| Formula | Space group | Method | Result |
|---|---|---|---|
| NaGeAs | P6$_3$mc | WC | unit cell volume (Z = 2) 142.8 Å³ |
| HfZr$_2$O$_6$ | P$\bar{3}$m1 | PBE | unit cell volume (9 atoms) 99.98 Å³ |
| FePtCdPb | P4mm | SevenNet-l3i5 (machine-learned potential) | unit cell volume (4 atoms) 73.11 Å³ |
| Hf2ZrTiO8 | I-42m | SevenNet-l3i5+D3(BJ) (machine-learned potential) | unit cell volume 263.9 Å³; number of formula units Z 2; volume per atom 10.99 Å³ |
| Ba$_3$SrMg$_2$Ir$_2$O$_{12}$ | Pn$\bar{3}$m | r2SCAN | volume of the conventional unit cell 518.0 Å³; number of formula units Z 2 |
| Au$_9$In$_3$Bi$_2$Sb | R3 | PBEsol | volume of the unit cell (hexagonal axes, Z = 3) 997.2 Å³ |
| LaYPt$_4$Ga$_4$ | P4mm | r2SCAN | unit cell volume 188.5 Å³; number of formula units Z 1 |
| ordered Mg$_{0.75}$Zn$_{0.25}$O | Imm2 | rigid-ion Morse (force field) | unit cell volume (16 atoms) 178.5 Å³ |